DFT results

hcp palladium; DFT-r2SCAN; CIE 1976 lightness 85; a* coordinate in CIELAB color space 1; CIELAB yellow-blue coordinate b* 1; chroma C* 2
eta-Ti4Ni2O; BLYP; modulus of elasticity in shear (isotropic) 62.3 GPa; isotropic Young's modulus 165 GPa; polycrystalline Poisson's ratio ν 0.324; c11 244 GPa; c12 113 GPa; c13 113 GPa [expt.: Ti4Ni2O (phase not stated): Young's modulus 261.9 GPa (reaction phase in brazed joint, nanoindentation)]
AcFeO3 in Pm-3m; r²SCAN+U; energy above the ground-state hull 9 meV/atom; volumetric mass density 8.71 g cm⁻³; energy of formation including the spin-orbit interaction -2.834 eV atom⁻¹
tetragonal perovskite barium titanium oxide, F incorporated on the O sublattice (F_O), Wyckoff 1b, (x, y, z) = (0.5, 0.5, 0.04); DFT-HSE06 (remark: further charges may be stable; By its imaginary polar vibration the perfect crystal would distort at 0 K, and these numbers are for the undistorted form); ZPL position for hole capture by a center of charge 0 3.01 eV; relaxation energy for hole capture in charge state 0 0.71 eV; average phonon energy ⟨ħω⟩ for hole trapping at a defect of charge 0 85 meV; S (Huang–Rhys, lower bound) for h⁺ capture at q = 0 8.4; classical activation energy for non-radiative capture of a hole by the defect with charge 0 1.87 eV; luminescence peak if a centre of charge 0 captures a hole radiatively 2.30 eV
Y2HfInN in P4/mmm, tetragonal; DFT-r2SCAN; intraband plasma frequency 3.33 eV; RMS Fermi velocity 4.16 ×10⁵ m/s; ρ_0 × λ 19.5 ×10⁻¹⁶ Ω m²; minimum plasma energy ħω_p 3.13 eV; maximum plasma energy ħω_p 3.43 eV; resistivity scaling figure of merit ρλ for the best axis 19.0 ×10⁻¹⁶ Ω m²
AuHg3Br in R-3m; r²SCAN+rVV10; zz component of the Br electric-field-gradient tensor in its principal axis system 13.6 ×10²¹ V/m²; asymmetry parameter of the electric field gradient at Br 0.00; magnitude of the Br quadrupole coupling constant 102 MHz; highest ν_NQR(Br) 50.9 MHz
LaHgAsO in P4/nmm, tetragonal; DD-RSH-CAM; calculated band gap 0.98 eV
ZrRhZn4 in F-43m; DFT-r2SCAN; mean atoms-in-molecules (AIM) basin volume for Zr 14.3 Å^3; mean atoms-in-molecules (AIM) basin volume for Rh 20.0 Å^3; mean atoms-in-molecules (AIM) basin volume for Zn 13.4 Å^3
Ca3BiO6 in R-3, rhombohedral; DFT-r2SCAN; net magnetic moment μ 0.10 μB per atom
YAgSe2 in P212121, orthorhombic, Zr incorporated on the Y sublattice (Zr_Y), Δμ at the growth limit of lowest defect ΔH_f; r²SCAN with HSE06 band edges; defect formation energy at the valence band maximum (q = +1) -0.08 eV; defect formation energy at the valence band maximum (q = 0) 1.29 eV; defect formation energy at the valence band maximum (q = -1) 3.20 eV
Be3WN4 in Pmn21, orthorhombic; DFT-HSE06; calculated lowest direct bandgap 4.48 eV; calculated SOC-corrected band gap 4.09 eV; calculated direct band gap with SOC 4.41 eV
Lu2CrO6 in I-42m, tetragonal; DFT-r2SCAN; hole effective mass m_h* harmonically averaged over directions 2.195 m₀
Y2Mn3P4 in R-3m, rhombohedral; r²SCAN+rVV10; volume 19.1 A^3/atom
Sr4PtTi3O12 in P4/m, tetragonal; r²SCAN shifted to the HSE06 gap; absorption threshold for vertical transitions at α = 1 μm⁻¹ 3.52 eV; calculated onset energy in excess of the band gap E_g 0.81 eV; absorption threshold for vertical transitions at α = 10 μm⁻¹ 4.19 eV; α at 589 nm (direct transitions only) 0.00 per μm; theoretical maximum power conversion efficiency of a 0.5 μm thick solar cell from direct absorption 1.5 %
K2Ta2O5 in P42/mmc, tetragonal; DFT-r2SCAN; shear modulus 105 GPa; Young's modulus (Y) 262 GPa
SrCaGa4O8 in Imm2, orthorhombic; DFT-HSE06; ε_inf 3.12; refraction index 1.77; birefringence 0.051; below-bandgap Fresnel reflectance 0.077; α_el 18.7 Å³ per formula unit